EAM (force field) gives Cu3 Mg1 in Pmmn (remark: doubtful: it relaxed to a cell whose proportions differ from the given one's by over 8%) a volume of the conventional unit cell (8 atoms) of 119.4 Å³.

DFT-PBE gives AgAlSeTe in Cc a cell volume (16 atoms) of 450.8 Å³.